Simulation summary

(110) TlCu3S2 surface (space group C2/m), 10.9 Å film
functional: GGA-PBEsol
E_surf: 0.39 J m⁻²

HfxZr1−xS2 (x = 0.629) (space group P-3m1), disordered solid solution
functional: HSE
calculated VBM–CBM gap: 1.76 eV

Sr2Ir4SnSb3 (space group P-4m2)
functional: r²SCAN
ρ × λ (worst axis): 83.2 ×10⁻¹⁶ Ω m²

HgZnS2 (space group Pmn21), S on Zn's site
functional: HSE
transition level ε(+/0) measured from the VBM: 0.47 eV
donor ionization energy (+/0): 1.03 eV
transition level ε(0/2−) measured from the VBM: 1.29 eV
transition level ε(0/2−) measured down from the CBM: 0.21 eV

BaCu4Al8 (space group I4/mmm)
functional: r²SCAN
modulus of rigidity (G): 64.9 GPa
E: 158 GPa
Poisson ratio (ν): 0.22
density: 4.84 g/cm3
bulk modulus B: 93.8 GPa
A^U: 0.02

Zr2CoAl3 (space group R-3m)
functional: r²SCAN
electronic density of states at the Fermi level N(E_F): 0.54 per eV per atom

Ce3PuN6 (space group P-1)
functional: r²SCAN
magnetization M: 0.20 μB per atom

Fd-3m MgAl2O4(111) on Pbam Ca2SnO4(010)
functional: r²SCAN+rVV10
ideal work of separation: 2.85 J m⁻²
shortest distance across the interface: 1.69 Å
interface dipole: -1.85 eV

MgPtF6 (space group C2/m)
functional: r²SCAN+rVV10
C11: 160 GPa
C12: 9.5 GPa
C13: 92.3 GPa
C22: 46.2 GPa
C23: 12.9 GPa
C33: 142 GPa

CoFeP2O7 (space group P1)
functional: r²SCAN+U
magnetization M: 0.00 μB per atom

beta-K2CrO4
functional: PET-OMat, harmonic, on a structure that the potential relaxed and DFT didn't
remark: without LO-TO splitting
ω_max(Γ): 930 cm-1

Y11Cu4In9 (space group Cmmm)
functional: r²SCAN
orbital-resolved DOS at E_F for Y 4d (eV⁻¹ per Y atom): 0.90
orbital-resolved DOS at E_F for Cu 3d (eV⁻¹ per Cu atom): 0.098
orbital-resolved DOS at E_F for In 5s (eV⁻¹ per In atom): 0.029
orbital-resolved DOS at E_F for In 5p (eV⁻¹ per In atom): 0.32

K2LiVSe4 (space group Fddd)
functional: r²SCAN+rVV10
effective electron mass in the a direction: 1.1 m₀
electron effective mass along c: 2.4 m₀
electron effective mass m_e* along the b direction: 5.7 m₀

(001) ErBi2O4Cl surface (space group P4/mmm), terminated by a half layer of Cl over Bi
functional: r²SCAN
change in distance of the outermost Cl atoms from the slab midplane on relaxation: -0.34 Å

Fe2TiSi (space group Fm-3m), (110) surface, atoms: as cut
functional: r²SCAN+rVV10
semilocal ionisation potential IP = E_vac − E_V: 4.87 eV
surface χ (semilocal DFT): 4.07 eV

(110) ZnGaON surface (space group Pmc21), terminated by ZnGaON over ZnGaON, from the bulk band edges
functional: r²SCAN
E_vac − E_CBM: 4.45 eV